Computed values

According to r2SCAN, TbPdSb2 in P4/nmm, tetragonal has a volume of the unit cell of 188.0 Å³ and a number of atoms in the cell of 8.

At the PBEsol level, CsScSe2 in C2/c, monoclinic shows a volume of the unit cell of 599.1 Å³ and a number of formula units Z of 4.

According to BEEF-vdW, BeZn3TeS3 in Amm2, orthorhombic has a volume of the unit cell (Z = 2) of 337.2 Å³.

At the PBEsol level, Ga2O3 in Cmc21 shows a volume of the unit cell of 287.9 Å³ and a number of formula units Z of 4.

At the r2SCAN level, SnSe in P6_3mc, hexagonal shows a volume of the unit cell of 127.9 Å³ and a number of atoms in the cell of 4.

According to r2SCAN+rVV10, Cu2ZnSiTe4 in I-4 has a volume of the unit cell (16 atoms) of 419.7 Å³ and a volume per atom of 26.23 Å³.

At the r2SCAN+D3(BJ) level, Sc8LiMg3 in Cm, monoclinic shows a volume of the unit cell (Z = 2) of 554.2 Å³ and a volume per atom of 23.09 Å³.

According to r2SCAN, SrZnO2 in R-3m, rhombohedral has a volume of the unit cell (hexagonal axes, Z = 3) of 226.7 Å³ and a volume per atom of 18.89 Å³.

At the r2SCAN level, Ag in Fm-3m shows a volume of the unit cell (4 atoms) of 69.17 Å³.

According to PET-MAD-S 1.6 (machine-learned potential), Ga5AlP6 in Cm, monoclinic has a volume of the unit cell (Z = 2) of 486.6 Å³.

At the SevenNet-l3i5 (machine-learned potential) level, BePdF6 in R-3, rhombohedral shows a volume of the unit cell (hexagonal axes) of 251.0 Å³, a number of atoms in the cell of 24 and a volume per atom of 10.46 Å³.

At the r2SCAN level, Ti4Cr2AlSn in I-42d, tetragonal shows a volume of the unit cell of 532.2 Å³ and a number of formula units Z of 4.

At the r2SCAN level, SnC in P4_2/mnm, tetragonal shows a volume of the unit cell of 134.8 Å³ and a number of atoms in the cell of 8.

According to r2SCAN, Ag4HgGe2S7 in Cc, monoclinic has a volume of the unit cell of 1271 Å³ and a number of atoms in the cell of 56.

According to AM05, BaCd4La in F-43m, cubic has a volume of the unit cell of 645.4 Å³ and a number of atoms in the cell of 24.

According to r2SCAN+U, Rb4U3NpO12 in Im-3m, cubic has a volume of the unit cell of 649.6 Å³, a number of atoms in the cell of 40 and a volume per atom of 16.24 Å³.

According to HSE06, Cu3Pd in R-3m, rhombohedral has a volume of the unit cell (hexagonal axes, Z = 3) of 156.0 Å³.

According to r2SCAN+rVV10, Na8PdBi7Sb2 in Pm has a volume of the unit cell (36 atoms) of 963.7 Å³.

According to PBE, NbAl in P-6m2, hexagonal has a volume of the unit cell (2 atoms) of 34.68 Å³.

At the r2SCAN level, HfSn2GeO8 in Cmmm, orthorhombic shows a volume of the unit cell of 275.9 Å³ and a number of atoms in the cell of 24.

At the r2SCAN level, AlGeO2 in R-3m, rhombohedral shows a volume of the unit cell (hexagonal axes) of 130.1 Å³ and a number of formula units Z of 3.

According to PET-OMat-S (machine-learned potential), ScBiS3 in R3c has a volume of the unit cell (hexagonal axes, 30 atoms) of 729.7 Å³.

According to r2SCAN+rVV10, KYSe2 in R-3m has a volume of the unit cell (hexagonal axes) of 342.5 Å³ and a number of atoms in the cell of 12.

According to r2SCAN+U, Li2Fe3SbO8 in P6_3mc, hexagonal has a volume of the unit cell of 294.0 Å³ and a number of formula units Z of 2.